Calculated properties

[r2SCAN] mullite-type PbAlO(BO3): B/G = 1.63, longitudinal wave velocity = 5.00 km/s, vt = 2.91 km/s, mean sound velocity vm = 3.23 km/s, θD = 424 K, lower limit of lattice thermal conductivity = 1.2 W/m·K
[r2SCAN] Cu1 Ga2 Ir2 Mg1 Ti2 (P-4m2) (remark: metallic, and in good metals electrons carry most of the heat): B/G = 3.45, longitudinal wave velocity = 4.88 km/s, vt = 2.23 km/s, mean sound velocity vm = 2.52 km/s, θD = 308 K, lower limit of lattice thermal conductivity = 0.88 W/m·K
[r2SCAN] Hf1 Ru5 Sc4 (P4/mmm) (remark: metallic, and in good metals electrons carry most of the heat): B/G = 2.37, longitudinal wave velocity = 5.39 km/s, vt = 2.80 km/s, mean sound velocity vm = 3.13 km/s, θD = 367 K, lower limit of lattice thermal conductivity = 0.95 W/m·K
[r2SCAN] Ca4SiP4 (P42/nmc): B/G = 1.61, longitudinal wave velocity = 6.63 km/s, vt = 3.86 km/s, mean sound velocity vm = 4.29 km/s, θD = 448 K, lower limit of lattice thermal conductivity = 0.98 W/m·K
[r2SCAN] W2MoMn3B4 (Amm2) (remark: metallic, and in good metals electrons carry most of the heat): B/G = 1.39, longitudinal wave velocity = 6.92 km/s, vt = 4.20 km/s, mean sound velocity vm = 4.64 km/s, θD = 636 K, lower limit of lattice thermal conductivity = 1.8 W/m·K
[r2SCAN] Sc3MgZr2 (P4/mmm) (remark: metallic, and in good metals electrons carry most of the heat): B/G = 2.01, longitudinal wave velocity = 5.06 km/s, vt = 2.77 km/s, mean sound velocity vm = 3.09 km/s, θD = 320 K, lower limit of lattice thermal conductivity = 0.71 W/m·K
[r2SCAN] Ba2 O3 Sr1 (Immm): B/G = 1.89, longitudinal wave velocity = 4.88 km/s, vt = 2.72 km/s, mean sound velocity vm = 3.02 km/s, θD = 332 K, lower limit of lattice thermal conductivity = 0.78 W/m·K
[r2SCAN] Al2 Pd1 Pt1 Ti2 (P-6m2) (remark: metallic, and in good metals electrons carry most of the heat): B/G = 2.77, longitudinal wave velocity = 5.36 km/s, vt = 2.64 km/s, mean sound velocity vm = 2.97 km/s, θD = 356 K, lower limit of lattice thermal conductivity = 0.96 W/m·K
[r2SCAN] CaMg11Zn (C2/m) (remark: metallic, and in good metals electrons carry most of the heat): B/G = 1.51, longitudinal wave velocity = 5.96 km/s, vt = 3.53 km/s, mean sound velocity vm = 3.91 km/s, θD = 408 K, lower limit of lattice thermal conductivity = 0.89 W/m·K
[r2SCAN] Al8 Cr4 Ho1 (I4/mmm) (remark: metallic, and in good metals electrons carry most of the heat): B/G = 1.14, longitudinal wave velocity = 6.77 km/s, vt = 4.31 km/s, mean sound velocity vm = 4.74 km/s, θD = 558 K, lower limit of lattice thermal conductivity = 1.3 W/m·K
[r2SCAN] Ge1 N2 Sr2 (Cmce) (remark: metallic, and in good metals electrons carry most of the heat): B/G = 1.75, longitudinal wave velocity = 4.92 km/s, vt = 2.80 km/s, mean sound velocity vm = 3.12 km/s, θD = 349 K, lower limit of lattice thermal conductivity = 0.83 W/m·K
[r2SCAN+rVV10] Te8 V5 (C2/m) (remark: metallic, and in good metals electrons carry most of the heat): B/G = 1.55, longitudinal wave velocity = 3.91 km/s, vt = 2.30 km/s, mean sound velocity vm = 2.55 km/s, θD = 260 K, lower limit of lattice thermal conductivity = 0.56 W/m·K